DFT (PBE) predicts that TbB2H2 (space group No. 164) has a conventional cell volume (5 atoms) of 41.55 Å³.
r2SCAN meta-GGA gives LuCuGe (space group No. 186) a conventional cell volume of 105.8 Å³ and a number of formula units Z of 2.
DFT (PBE) gives EuPtAu (space group No. 62) a conventional cell volume (Z = 4) of 266.5 Å³.
DFT (PBEsol) gives ilmenite silver bismuthate a conventional cell volume (hexagonal axes) of 432.3 Å³ and a number of atoms in the cell of 30.